First-principles data

compound; space group; system; theory; remark; result
Ta₄NbV₃W₄Mo₄; No. 38; -; PET-MAD-S 1.6 (machine-learned potential); -; volume per atom 16.0 A^3/atom
C₁₈H₁₇N₃S₂; No. 4; -; HSE06; -; "computed direct gap Eg^dir 3.16 eV; computed SOC-corrected band gap 3.14 eV"
Tl₃Tb₂SbSe₆; No. 12; -; r2SCAN+rVV10; -; E(VB) − E(VB−1) 0.81 eV
K₂ThSeS₂; No. 12; thorium-on-potassium antisite, site 2d at 0 0.5 0.5; HSE06; -; "(3+/2+) charge transition level above the VBM 2.49 eV; (3+/2+) charge transition level below the CBM 1.18 eV; (2+/+) charge transition level above the VBM 2.90 eV; (2+/+) charge transition level below the CBM 0.76 eV; (+/0) charge transition level above the VBM 3.17 eV; (+/0) charge transition level below the CBM 0.50 eV"
AgGa₂AsSe₂; No. 119; -; PET-MAD-S 1.6 (machine-learned potential); -; volume per atom 24.3 A^3/atom
amorphous O₄₅.₄₅Si₃₆.₃₆N₁₈.₁₈; -; arsenic atom occupying a silicon site; HSE06; "this method missed its lab check in oxides; a learned potential made the glass; HSE06 spreads holes too much in silica; often inside a band"; spread (1σ) across sites of the vertical defect level above Ev for charge 0 to +1 0.65 eV
ordered Pb₂CdSe₂.₅Te₀.₅; No. 164; -; LDA; doubtful: the gap is so narrow that the bands may be inverted; mh* (harmonic average over directions) 0.191 mₑ
LiZnAsS₄; No. 82; -; r2SCAN; -; "electron effective mass for density of states calculations 1.2 mₑ; NC (300 K) 3.2e+19 per cm³; energy separation between the two lowest conduction bands 1.70 eV; hole effective mass 1.3 mₑ; density of states effective mass of holes 2.0 mₑ; 300 K effective density of valence-band states NV 7.1e+19 per cm³"
K₂LiAgCl₄; No. 74; -; r2SCAN+rVV10; -; average electron effective mass 0.44 mₑ
CaMg₂S₃; No. 164; -; r2SCAN; -; "C11 135 GPa; C12 41.7 GPa; C13 39.8 GPa; C33 141 GPa; C44 50.2 GPa; C14 -0.6 GPa"
FeC₄PH₁₂Br₄; No. 216; -; r2SCAN+rVV10; -; "energy above the ground-state hull 0.0 meV/atom; E_coh per atom 3.73 eV/atom; mass density 2.36 g/cm3"
Tl₂PtBr₄; No. 123; -; r2SCAN+rVV10; -; computed bandgap 1.46 eV
ordered W₀.₈₇₅Mo₀.₁₂₅Se₂; No. 187; rhenium atom occupying a molybdenum lattice site; r2SCAN+rVV10 with HSE06 band edges; -; "ZPL (h⁺ capture at q = 0) 1.01 eV; dFC (hole capture, initial charge state 0) 0.20 eV; mean phonon energy ħω for hole capture at q = 0 16 meV; S (Huang–Rhys, lower bound) for h⁺ capture at q = 0 11.9; classical barrier ΔEb for non-radiative hole capture in the 0 charge state 0.83 eV; luminescence band maximum for radiative capture of a hole by the defect with charge 0 0.81 eV"
AgIn4; I4/m; -; HSE06; -; density of states within about 0.2 eV of the Fermi energy 0.406 states/eV per atom
C₁₀H₇NO₂; No. 2; -; r2SCAN+rVV10; -; "energy above the ground-state hull 269 meV/atom; E_coh per atom 5.32 eV/atom; mass density 1.51 g/cm3"
TiRuRhAl; P4mm; -; HSE06; doubtful: it includes the strain energy of another functional's geometry; E_form -1.18 eV/atom